## mixed-valence perovskite AuCsBr3
r2SCAN+rVV10 results
rms displacement along one axis at 0 K (Cs): 0.056 Å
rms displacement along one axis at 0 K (Au): 0.038 Å
rms displacement along one axis at 0 K (Br): 0.056 Å

## Zn3Pt3Pd2 (Immm)
DFT (r2SCAN) results
states at the Fermi level per eV per atom of its element (Pd 4d): 0.47
states at the Fermi level per eV per atom of its element (Pt 5d): 0.38
states at the Fermi level per eV per atom of its element (Zn 3d): 0.008

## Co6C9H14Se6 (Cm), double counting: fixed, bands: pbesol, kelvin: 600
PBEsol+DMFT at 600 K with a fixed double counting results
magnetic ions' share of the states at the poorer edge of the gap by DMFT, taken as 0 if there is no gap or a wide band sets it: 0.00 %

## ordered Mg0.25Hg0.25Cd0.5Te (I-42m), neutral V_Cd defect
r2SCAN+rVV10 results
change of the net moment by a vacancy: 0.00 μB

## AgKTe (P4/nmm)
hybrid DFT (HSE06) results
calculated band gap: 1.59 eV

## GaZnCo (Pmmm), (111) facet
DFT (r2SCAN) results
surface energy: 1.55 J/m2

## MoSnO2 (P2/c)
r2SCAN+U+rVV10 results
plasma frequency: 5.81 eV
rms Fermi velocity: 13.2 ×10⁵ m/s
resistivity times mean free path: 19.3 ×10⁻¹⁶ Ω m²
lowest plasma frequency: 0.50 eV
highest plasma frequency: 7.21 eV
resistivity times mean free path along best axis: 12.7 ×10⁻¹⁶ Ω m²

## titanium diphosphide (TiP2) (Pnma)
DFT (r2SCAN) results
phonon energy below which half of the resistivity at 77 K lies: 22 meV